| formula | space group | functional | result |
|---|---|---|---|
| WC-type NbN | P-6m2 | r2SCAN | unit cell volume 21.72 Å³; number of atoms in the cell 2; volume per atom 10.86 Å³ |
| Hf3TiPt4 | No. 229 | r2SCAN | unit cell volume 282.7 Å³; number of formula units Z 2; volume per atom 17.67 Å³ |
| Ni5AuIn2 | I4/mmm | AM05 | unit cell volume (16 atoms) 213.6 Å³; volume per atom 13.35 Å³ |
| MgHg2ZnS4 | No. 31 | r2SCAN | unit cell volume 374.4 Å³; number of formula units Z 2 |
| hexagonal Mn5Si3 | P63/mcm | LDA | unit cell volume 169.6 Å³; number of atoms in the cell 16 |
| TaIrGe | No. 189 | optPBE-vdW | unit cell volume 144.0 Å³; number of atoms in the cell 9 |
| Mg2AlNbO6 | No. 225 | N12-SX | unit cell volume (Z = 4) 426.6 Å³ |
| scandium niobate (ScNbO4) | No. 36 | SevenNet-0 (machine-learned potential) | unit cell volume (Z = 4) 318.6 Å³; volume per atom 13.28 Å³ |
| boron nitride (BN) | No. 194 | HSE06 | unit cell volume (4 atoms) 43.36 Å³ |
| tetragonal double perovskite strontium zinc tungstate | - | r2SCAN | unit cell volume 249.6 Å³; number of formula units Z 2 |
| RhCu5 | Cmmm | r2SCAN | unit cell volume (12 atoms) 142.8 Å³ |
| SrAuBi | No. 36 | PBEsol | unit cell volume 341.2 Å³; number of formula units Z 4 |